Simulation summary

Compound; Symmetry; Case; Theory; Remark; Result
tetragonal Y2MnCoSi2; No. 115; -; r²SCAN; -; "C_abs/V of a small sphere in water (400–700 nm) 16 μm²/μm³; C_abs/V of a small sphere in water (700–1350 nm) 5.5 μm²/μm³"
Ta(110) on a rutile-structured IrO2(110) substrate; -; -; r2SCAN+rVV10; -; interfacial separation 1.32 Å
LaMg2PtSi; I4mm; -; r²SCAN; -; "real relative permittivity (n² − k²) at 633 nm -6.9; dielectric loss factor ε″ at 633 nm wavelength 24"
amorphous B58Si24Y18 oxynitride with 43% N; -; -; r2SCAN+rVV10; a learned potential made the glass; "high-frequency relative permittivity (ε_∞) 3.21; ε_static 7.76"
HfTa2Mo; Immm; -; r²SCAN; -; volume per atom 18 Å³/atom
tetragonal V2Sn; No. 139; at 9 GPa; r²SCAN; without LO-TO splitting; highest optical phonon frequency at Γ 291 cm^-1
ScMn3Rh4; Im-3m; -; r2SCAN + SOC; -; spin magnetization μ₀M 1.31 T
SnPb3S3Se; R3m; -; r²SCAN; -; wavenumber of the lowest-lying optical phonon at the Brillouin zone centre (negative if imaginary) -44.08 cm^-1
Cs2MnSnTe4; Fddd; -; r2SCAN+rVV10, with PBEsol+U's ε∞; -; static dielectric constant κ 10
cubic ZrCo2Zn; No. 225; neutral vacant zirconium site, 32-atom cell; GGA-PBEsol; -; D(E) averaged from about 0.4 eV below to about 0.4 eV above E_F 0.814 states/eV per atom
trigonal Cs2AgPuBr6; No. 164; -; HSE; -; calculated direct gap E_g^dir 3.32 eV
L12 HfPt3; No. 221; -2.25% biaxial strain in the (001) plane, other dimensions held; r²SCAN; -; wavenumber of the lowest-lying optical phonon at the Brillouin zone centre (negative if imaginary) 121.5 cm^-1